First-principles data

| Formula | Symmetry | Functional | Result |
|---|---|---|---|
| Ir3CoNa4S8 | R-3m | DFT-r2SCAN | unit cell volume (hexagonal axes) 834.7 Å³; number of atoms in the cell 48; volume per atom 17.39 Å³ |
| Zr2Cd | P63/mmc | DFT-r2SCAN | unit cell volume 133.0 Å³; number of atoms in the cell 6; volume per atom 22.16 Å³ |
| Sn4Ca2Se5S | Cmmm | mBEEF | unit cell volume 644.0 Å³; number of atoms in the cell 24 |
| Al2CaP2 | R-3m | N12-SX | unit cell volume (hexagonal axes, Z = 3) 313.9 Å³ |
| Pb3Ba | R-3m | PET-OMAD-S (machine-learned potential) | unit cell volume (hexagonal axes, Z = 9) 1176 Å³ |
| Ga2Ag2SSe3 | C2 | DFT-PBEsol | unit cell volume 372.7 Å³; number of formula units Z 2 |
| CsScBr4 | P-1 | DFT-HSE06 | unit cell volume (12 atoms) 459.4 Å³ |
| WRe | Cmmm | DFT-r2SCAN | unit cell volume (4 atoms) 61.40 Å³ |
| Mg2Rb3Cl7 | I4/mmm | DFT-r2SCAN | unit cell volume 655.0 Å³; number of atoms in the cell 24 |
| Ni3AgCu2O6 | C2/m | DFT-PBEsol | unit cell volume (24 atoms) 231.7 Å³ |
| sodium aluminum iodide (NaAlI4) | I-4 | PET-OMAD-S+D3(BJ) (machine-learned potential) | unit cell volume (12 atoms) 465.6 Å³ |
| Ba4Cu2Sb3P | Cm | DFT-r2SCAN | unit cell volume 663.3 Å³; number of formula units Z 2 |